Crystal	Space group	Functional	VB1–VB2 splitting at the VBM [eV]	Minimum interband spacing to the next-higher band over near-edge electron states [eV]	Closest approach in energy of the top valence band to the next lower band around the VBM [eV]	Energy of the lowest opposite-spin conduction state above the conduction band minimum [eV]	Energy separation between the VBM and the opposite-spin valence band edge [eV]
NaInSnO4	Pnma	r²SCAN+rVV10	0.01	1.61	0.00	0.00	0.00